DFT results

Ba8Cu3In4N5 (#71)
functional: r²SCAN+rVV10
mean Bader basin volume (Ba): 27.3 Å³
mean Bader basin volume (Cu): 19.3 Å³
mean Bader basin volume (In): 34.7 Å³
mean Bader basin volume (N): 16.3 Å³

SnGe5 (P63mc)
functional: hybrid DFT (HSE06)
theoretical gap between filled and empty levels: 0.000 eV

Ti3Co2Rh (#123)
functional: DFT (r2SCAN)
shear modulus: 76.8 GPa
Young's modulus: 201 GPa
Poisson ratio: 0.31
density: 7.29 g/cm³
hydrostatic bulk modulus: 177 GPa
universal anisotropy index: 0.08

scheelite-type CsRuO4
functional: r²SCAN shifted to the HSE06 gap
refractive index at long wavelengths: 1.95
electronic permittivity: 3.80
refractive index at 589 nm: 1.87
birefringence at long wavelengths: 0.093
birefringence at 589 nm: 0.126
onset of direct absorption at 1 per μm: 1.68 eV

K2NiF4-type C2S, V_O, 4c site (0, 0.5, 0)
functional: r²SCAN with HSE06 band edges
remark: further charges may be stable
zero phonon line (hole capture at charge +1): 3.30 eV
relaxation energy (hole capture at charge +1): 1.35 eV
mean phonon energy (hole capture at charge +1): 76 meV
lower bound on the Huang Rhys factor (hole capture at charge +1): 17.7
classical barrier to nonradiative capture (hole capture at charge +1): 0.71 eV
emission peak if radiative (hole capture at charge +1): 1.95 eV

a-Al–Hf–Ta–O (21.9 at.% Al, 11.3 at.% Hf, 3.3 at.% Ta and 63.6 at.% O)
functional: r²SCAN+rVV10
remark: a learned potential made the glass; this method failed its lab check; its conductivities tend to be low
Allen-Feldman thermal conductivity (100 K): 0.372 W/(m K)
Allen-Feldman thermal conductivity (150 K): 0.560 W/(m K)
Allen-Feldman thermal conductivity (200 K): 0.711 W/(m K)
Allen-Feldman thermal conductivity (250 K): 0.826 W/(m K)
Allen-Feldman thermal conductivity (400 K): 1.02 W/(m K)
Allen-Feldman thermal conductivity (500 K): 1.09 W/(m K)

Zr5Sn3Sb (#193)
functional: DFT (r2SCAN)
electrons per atom (filled shells, Zr 4d): 3.2
band centre from the Fermi level (filled shells, Zr 4d): -1.84 eV
electrons per atom (filled shells, Sn 5s): 1.3
band centre from the Fermi level (filled shells, Sn 5s): -7.82 eV
electrons per atom (filled shells, Sn 5p): 3.0
band centre from the Fermi level (filled shells, Sn 5p): -2.62 eV

Zr6PtGe2 (#189)
functional: DFT (r2SCAN)
formation energy: -0.76 eV/atom

CuInSe2 (101) [I-42d] covered by InNbO4 (010) [P2/c], coincidence cell 2
functional: r²SCAN+rVV10
work of separation: 0.624 J/m²
shortest distance across: 1.97 Å
interface dipole: 0.0663 eV

Ba2SrAg (#62)
functional: mBEEF
density of states within about 0.4 eV of the Fermi level: 1.179 states/eV per atom

V3Te4 (#12)
functional: r²SCAN+DMFT at 600 K with a fixed double counting
magnetic ions' share of the states at the poorer edge of the gap by DMFT, taken as 0 if there is no gap or a wide band sets it: 0.00 %

Fe6RhPt5 (#71)
functional: r²SCAN with spin–orbit coupling
magnetic anisotropy constant: 9.14 MJ/m³
magnetic anisotropy energy: 1.6 meV per magnetic atom
magnetic anisotropy field: 15 T
magnetic hardness parameter: 2.20
bound on the energy product: 473 kJ/m³
spin magnetisation: 1.54 T

Li2Ag4Te3 (P-3m1), gap: HSE06
functional: r²SCAN+D4 with the gap of HSE06, with independent particles
thickness for an optical density of 3 at 193 nm: 50 nm
film's refractive index n at 193 nm: 1.37
film's extinction coefficient k at 193 nm: 2.17

Ag2SnF8 (#12)
functional: DFT (r2SCAN)
nearest neighbours (Sn–F): 1.97 Å
nearest neighbours (Ag–F): 2.02 Å

Sb4SiTe7(0001) surface (#164), outermost layer Te, subsurface Sb, Te and Sb, from the bulk band edges
functional: r²SCAN+rVV10
surface ionization energy: 4.52 eV

NaGe3SbTe5 (#160)
functional: r²SCAN+rVV10
theoretical band gap: 0.87 eV

antimony sulfide (#12)
functional: r²SCAN+rVV10
mean electron effective mass: 0.32 m_e

ZnZrF6 (R-3), -0.8% uniaxial strain along [0001]
functional: DFT (PBEsol)
static dielectric constant: 7.2

K5Na(S2O6)2Cl2 (P4/mnc)
functional: r²SCAN shifted to the HSE06 gap
onset of direct absorption at 1 per μm: 7.13 eV
theoretical onset above band gap: 0.01 eV
onset of direct absorption at 10 per μm: 7.27 eV
direct absorption at 589 nm: 0.00 per μm
efficiency of an ideal solar cell 0.5 μm thick by direct absorption: 0.0 %

ordered In0.25Al0.75As0.75Sb0.25 (#156)
functional: DFT (PBEsol)
lowest optical phonon at the zone centre (negative if imaginary): 39.80 cm⁻¹
mean lattice thermal conductivity at 300 K: 17.90 W/(m K)
lattice thermal conductivity across the c axis at 300 K: 21.18 W/(m K)
lattice thermal conductivity along the c axis at 300 K: 11.34 W/(m K)
mean lattice thermal conductivity at 300 K with a single isotope of each element: 17.99 W/(m K)

Ba3LaV3O12 (Cm)
functional: hybrid DFT (HSE06)
theoretical band gap: 4.98 eV

Co2SnP (#59), 119Sn Mössbauer parameters
functional: DFT (r2SCAN)
isomer shift against CaSnO3 or SnO2 (Sn): 1.82 mm/s
quadrupole splitting (Sn): -0.64 mm/s
field gradient Vzz (Sn): 7.43 ×10²¹ V/m²
field gradient's asymmetry (Sn): 0.45

RhCuAl2 (P4/mmm)
functional: hybrid DFT (HSE06)
lowest optical phonon at the zone centre (negative if imaginary): 104.4 cm⁻¹

Ca4BiPO (#107)
functional: DFT (r2SCAN)
rms displacement along one axis at 298 K (Ca): 0.111 Å
rms displacement along one axis at 298 K (Bi): 0.090 Å
rms displacement along one axis at 298 K (P): 0.098 Å
rms displacement along one axis at 298 K (O): 0.088 Å

RbAg2Cd2Cl7 (#139)
functional: r²SCAN with spin–orbit coupling
valence spin splitting: 0.00 meV
valence spin splitting coefficient α: 0.00 eV Å
conduction spin splitting: 0.00 meV
conduction spin splitting coefficient α: 0.00 eV Å

PtP2S6 (#5)
functional: r²SCAN and r²SCAN+rVV10
remark: signs depend on the cell's orientation
Pockels coefficient (r52): -0.07 pm/V
Pockels coefficient (r63): -0.02 pm/V

ZrTiSb2 (R-3m)
functional: PET-OMat-S (machine-learned potential)
shear modulus (Hill average): 36.19 GPa
Young's modulus (Hill average): 95.60 GPa
elastic constant C11: 134.4 GPa
elastic constant C12: 52.09 GPa
elastic constant C13: 78.03 GPa
elastic constant C33: 115.2 GPa

beta-magnesium molybdate
functional: DFT (r2SCAN)
density: 3.81 g/cm³
energy above competing phases: -46 meV/atom
cohesive energy: 5.61 eV/atom

melilite-type Sr2CoGe2O7(100) surface, outermost layer a half-occupied layer of CoO, subsurface O
functional: r²SCAN+U
moment within spheres of topmost atoms (Co): 2.41 μB

Mn5VO12 (#12)
functional: r²SCAN+U+rVV10
magnetisation: 0.98 T

CuSi2P3 (#9)
functional: HSE06 with spin–orbit coupling
undoped Seebeck coefficient with scattering by density of states (600 K): -500 μV/K
undoped Seebeck coefficient with scattering by density of states (900 K): -281 μV/K

Ba2RuZnN (#123)
functional: SevenNet-0 (machine-learned potential)
elastic constant C44: 10.41 GPa
Poisson's ratio (Hill average): 0.331
longitudinal speed of sound in a polycrystal: 3.555 km/s
transverse speed of sound in a polycrystal: 1.787 km/s
elastic Debye temperature: 197.0 K